Compound & Symmetry & Theory & Remark & Result & experimental value \\
\hline
amorphous GeAsSbTe (atomic ratio Ge:As:Sb:Te = 44:6:20:30) & - & r2SCAN+rVV10 & a learned potential made the glass & density 5.62 g/cm3 & - \\
WMgO$_4$ & P2$_1$/c & HSE & - & density 2.808 g/cm3; ⟨d$_{NN}$⟩ 1.793 Å; lattice parameter a 6.059 Å; b lattice parameter 10.32 Å; unit cell dimension c 11.94 Å; conventional unit cell angle β 120.4 deg & WMgO4 (P2/c): density 6.89 g/cm³ \\
Au2WSiTe5 & P-1 & r2SCAN+rVV10 & - & density 8.13 g/cm3; energy relative to competing phases 85 meV atom⁻¹; cohesive energy 3.74 eV atom⁻¹; electronic density of states at the Fermi level N(E$_F$) 0.14 per eV per atom & - \\
amorphous Zr53Ti47 oxide & - & r2SCAN+rVV10 & a learned potential made the glass & density 4.73 g/cm3 & - \\
anti-CdCl2-type Y$_2$C & - & rev-vdW-DF2 & - & density 4.67 g/cm3 & - \\
Be$_3$Si$_3$O$_6$N$_2$ & R3 & r²SCAN & - & density 3.00 g/cm3; energy relative to competing phases 72 meV atom⁻¹; cohesive energy 6.23 eV atom⁻¹ & - \\
amorphous GeSiAsSe (atomic ratio Ge:Si:As:Se = 21:18:27:34) & - & r2SCAN+rVV10 & a learned potential made the glass & density 4.270 g/cm3; Young's modulus of elasticity 32.299 GPa; average coordination number 3.040; average bond distance 2.417 Å; formation energy per atom (E$_{form}$) -0.101 eV atom⁻¹ & - \\
amorphous AsSbSe (atomic ratio As:Sb:Se = 19:31:50) & - & r2SCAN+rVV10 & a learned potential made the glass & density 5.061 g/cm3; Young's modulus of elasticity 18.043 GPa; average coordination number 2.593; average bond distance 2.599 Å; formation energy per atom (E$_{form}$) -0.101 eV atom⁻¹ & - \\
Pb2Ti12W6N21 & P-3 & r²SCAN & - & density 8.44 g/cm3; cohesive energy 6.38 eV atom⁻¹; electronic density of states at the Fermi level N(E$_F$) 0.26 per eV per atom & - \\
Sn$_2$InAuZn$_2$Te$_8$ & C2/m & r2SCAN+rVV10 & - & density 6.60 g/cm3; energy relative to competing phases 122 meV atom⁻¹; cohesive energy 2.84 eV atom⁻¹; electronic density of states at the Fermi level N(E$_F$) 0.39 per eV per atom & - \\
Co3Pt & Pm-3m & r²SCAN & - & density 12.65 g/cm3; energy relative to competing phases 33 meV atom⁻¹; cohesive energy 5.05 eV atom⁻¹; electronic density of states at the Fermi level N(E$_F$) 0.61 per eV per atom & - \\
TbB3O6 & C2/c & r²SCAN & - & density 4.97 g/cm3 & - \\
SnTi$_3$Ba$_2$O$_9$ & Pmm2 & r²SCAN & - & density 5.71 g/cm3; cohesive energy 6.22 eV atom⁻¹ & - \\
InBa$_2$ & P-62m & r²SCAN & - & density 4.680 g/cm3; ⟨d$_{NN}$⟩ 3.587 Å; lattice parameter a 9.118 Å; unit cell dimension c 5.757 Å; mean distance between the Ba site and its first-shell neighbors 4.080 Å & - \\
PtMoW$_2$ & R-3m & r²SCAN & - & density 17.32 g/cm3; ⟨d$_{NN}$⟩ 2.764 Å; lattice parameter a 2.764 Å; unit cell dimension c 28.63 Å; ⟨d$_{NN}$⟩ (Pt site, 12-fold coordination) 2.787 Å & - \\
amorphous Ge6S57Se37 & - & r2SCAN+rVV10 & a learned potential made the glass & density 2.97 g/cm3 & - \\